Calculated properties

With HSE, we obtain for La2NiSnO6 (P21/c) a unit cell volume of 257.6 Å³ and a number of atoms in the cell of 20.

With r²SCAN, we obtain for Ni5Cu3Be4ZnAl (P4mm) a unit cell volume of 140.7 Å³ and a number of formula units Z of 1.